DFT results

crystal & space group & theory & result \\
\hline
MnAl2 & Fddd & PBEsol & unit-cell volume (24 atoms) 314.6 Å³; volume per atom 13.11 Å³ \\
CsH2PO4 & P21/m & r2SCAN & cell volume V 232.3 Å³; number of formula units Z 2 \\
LaSbTe & Pnma & r2SCAN+rVV10 & cell volume V 378.6 Å³; number of atoms in the cell 12; volume per atom 31.55 Å³ \\
Cu2MgSiTe4 & Pc & r2SCAN+rVV10 & cell volume (16 atoms) 438.7 Å³; volume per atom 27.42 Å³ \\
Zn4SSe2Te & I-42m & r2SCAN0+SOC & unit cell volume 371.1 Å³; number of formula units Z 2 \\
InS & Fm-3m & PBEsol & unit-cell volume 174.3 Å³; number of atoms in the cell 8 \\
Al2AsP & P-4m2 & PBEsol & conventional cell volume 86.49 Å³; number of formula units Z 1 \\
Bi2TaSbO8 & Cmmm & r2SCAN & cell volume V 341.9 Å³; number of formula units Z 2 \\
Hf3Ir2PdGaAl2 & Amm2 & LAK & conventional cell volume (Z = 2) 310.6 Å³; volume per atom 17.25 Å³ \\
V2PtNiSi2 & R3m & SCAN & unit cell volume (hexagonal axes) 263.4 Å³; number of formula units Z 3 \\
cesium dichloroiodide & P6_3/mmc & PBEsol & unit cell volume 411.5 Å³; number of atoms in the cell 8 \\
MgPd5 & Cmmm & HISS & unit cell volume (Z = 2) 181.3 Å³ \\
ordered NaLi2As0.5Sb0.5 & Pmm2 & r2SCAN & unit-cell volume (8 atoms) 166.7 Å³ \\
C2H7ClN4O4Te & P-1 & HSE06+D3 & unit-cell volume 444.7 Å³; number of atoms in the cell 38 \\
TaMoRuCo2Rh3 & Pm & HSE06 & unit cell volume (Z = 1) 105.8 Å³; volume per atom 13.23 Å³ \\
ZnTe & P6422 & PBE & cell volume 159.8 Å³; number of atoms in the cell 6 \\